HSE06 + SOC predicts that BiCuOTe (P4/nmm, tetragonal) has an electron effective mass along the lightest direction of 0.18 m_0, a m<sub>e</sub>* (heaviest direction) of 0.51 m_0, a conduction-band density-of-states effective mass of 0.60 m_0, a conduction-band effective DOS at 300 K of 1.2e+19 per cm³, a valence-band hole effective mass of 0.33 m_0 and a smallest principal hole effective mass of 0.25 m_0.